Calculated properties

According to r2SCAN meta-GGA, BaCO3 in R32 has a net magnetic moment per formula unit of 0.00 μB.
According to r2SCAN meta-GGA, SrIrAl4Si2 in P4/mmm has a net magnetic moment per formula unit of 0.00 μB.
According to r²SCAN+rVV10, TlF in P4/nmm has a net magnetic moment per formula unit of 0.00 μB.
At the r2SCAN meta-GGA level, CuRhZn2 in I4/mmm shows a net magnetic moment per formula unit of 0.00 μB.
At the r2SCAN meta-GGA level, CoTa in Pm-3m (remark: not the ground state) shows a net magnetic moment per formula unit of 1.84 μB.
According to r2SCAN meta-GGA, Sr18Ni9O35 in Immm (remark: the magnetic order is undecided) has a net magnetic moment per formula unit of 2.88 μB.
At the r2SCAN meta-GGA level, CaFe2O4 in Pnma shows a net magnetic moment per formula unit of 0.00 μB.
According to HSEsol, P2Rb2S6 in Immm has a net magnetic moment per formula unit of 0.00 μB.
At the r²SCAN+rVV10 level, Bi2Ge3S6 in R3m shows a net magnetic moment per formula unit of 0.00 μB.
According to r2SCAN meta-GGA, Mg3B4 in R-3m has a net magnetic moment per formula unit of 0.00 μB.
According to DFT-LDA, BeHgMnTe3 in Imm2 (remark: not the ground state) has a net magnetic moment per formula unit of 5.00 μB.
At the GGA-PBE level, Ti2Ga in I4/mcm shows a net magnetic moment per formula unit of 0.00 μB.
According to r2SCAN meta-GGA, CsNaTiO3 in Cmcm has a net magnetic moment per formula unit of 0.00 μB.
According to GGA-PBEsol, Al6Co5Pt in Cmmm has a net magnetic moment per formula unit of 1.43 μB.
According to r²SCAN+rVV10, K2Se2Te in Cmc21 has a net magnetic moment per formula unit of 0.00 μB.
At the r²SCAN+rVV10 level, Fe2P4PdRu in Pm shows a net magnetic moment per formula unit of 0.00 μB.
According to r2SCAN meta-GGA, Au3Cr in Pm-3m (remark: not the ground state) has a net magnetic moment per formula unit of 0.00 μB.
At the r2SCAN meta-GGA level, Ca2GeO6Ti in P21/c shows a net magnetic moment per formula unit of 0.00 μB.
According to r2SCAN meta-GGA, CaIrLaO6 in P-31c has a net magnetic moment per formula unit of 2.00 μB.
According to r2SCAN meta-GGA, CaO6U2 in Immm has a net magnetic moment per formula unit of 0.00 μB.
According to GGA-PBEsol, C3V2W in Amm2 has a net magnetic moment per formula unit of 0.40 μB.
According to r²SCAN+rVV10, O2Se in P212121 has a net magnetic moment per formula unit of 0.00 μB.
According to r2SCAN meta-GGA, Yb2TlGe2 in P4/mbm has a net magnetic moment per formula unit of 0.00 μB.
According to r2SCAN meta-GGA, Na3LaPu2S6 in C2/m has a net magnetic moment per formula unit of 10.00 μB.